Simulation summary

We ran r²SCAN on NpTe2 in P4/nmm and found that its total spin moment is 3.98 μB per formula unit. When RbLiEu2F6 in P4/nmm is calculated with GGA-PBE, the total spin moment is 14.0 μB per formula unit. We ran r²SCAN on MgP2N4 in I-42d and found that its total spin moment is 0.00 μB per formula unit. We ran rSCAN on KFeF3 in P4/mmm and found that its total spin moment is 0.00 μB per formula unit. When CoPtCu in P3m1 is calculated with r²SCAN (remark: not the ground state), the total spin moment is 0.00 μB per formula unit. We ran r²SCAN on Mn6Fe4Ge3Si3 in P-62m and found that its total spin moment is 27.50 μB per formula unit. When Na2PbSnF6 in R3 is calculated with r²SCAN, the total spin moment is 0.00 μB per formula unit. We ran r²SCAN on CaBeSiH in P4/nmm and found that its total spin moment is 0.00 μB per formula unit. When ZrTiCo in Imma is calculated with r²SCAN, the total spin moment is 0.00 μB per formula unit. When Mg(OH)2·H2O in P1 is calculated with vdW-DF-cx, the total spin moment is 0.00 μB per formula unit. When iron orthotitanate in Imma is calculated with GGA-PBE, the total spin moment is 0.11 μB per formula unit. When CoCuRh4O8 in F-43m is calculated with GGA-PBEsol (remark: another spin order may be lower), the total spin moment is 3.69 μB per formula unit.